Formula & Symmetry & System & expt. & Method & Calculated band gap [eV] \\
\hline
Cu0.633Ag0.367GaO2 & R-3m, no. 166 & random solid solution & - & HSE06 & 2.21 \\
CsRb2CdF6 & P-1, no. 2 & - & - & HSE06 & 0.28 \\
C5H4F2OS2 & C2/c, no. 15 & ε_biax = +0.5% in the (100) plane & - & RS-DDH & 6.38 \\
Ag2CdGeTe3S & P1, no. 1 & - & - & revPBE0 & 1.74 \\
UTeO5 & Pbcm, no. 57 & - & - & HSE06 & 3.95 \\
CaRh4Ge2 & P42/mnm & - & - & r2SCAN & 0.00 \\
BaMoFeP2 & I-4m2, no. 119 & - & - & HSE06 & 0.00 \\
alpha-AgSbS2 & C2/c, no. 15 & ε_biax = +1.2% in the (100) plane & unstrained AgSbS2 (miargyrite, C2/c): band gap 1.7 eV & r²SCAN+rVV10 & 1.56 \\
Ta2WCu & - & (110)-oriented film, thickness: approx. 9 Å & - & LDA & 0.00 \\
Cu2Zn3(SO4)2(OH)6·4H2O & P-1, no. 2 & - & - & HSE06 & 4.52 \\
YTaO4 & P21 & - & YTaO4 (phase not stated): optical gap 5.2 eV (luminescence excitation spectrum) & r2SCAN & 3.57 \\
CuAg2Zn9 & P-1 & - & - & r2SCAN & 0.00 \\
Cr2SiOSe4 & R3m, no. 160 & - & - & r²SCAN+rVV10 & 0.35 \\
CrPa2O7 & R-3m & - & - & HSE06 & 0.00 \\
Sn2Te2Se & R-3m, no. 166 & - & - & r²SCAN+rVV10 & 0.00 \\
Mo2O2(PO4)(P2O7) & P-1, no. 2 & - & - & HSE06 & 0.98 \\